Computed values

Sr2CaBi2 (P-3m1, No. 164) was studied in r2SCAN+rVV10, where its energy above hull equals 64 meV/atom, its cohesive energy equals 3.28 eV/atom, its density equals 5.51 g/cm³ and its formation energy with spin-orbit coupling equals -1.018 eV/atom.
Within r2SCAN, Sr8In2Ge (C2/m, No. 12) is found to have an electrons per atom (filled shells, Ge 4p) of 4.2 and a band centre from the Fermi level (filled shells, Ge 4p) of -1.56 eV.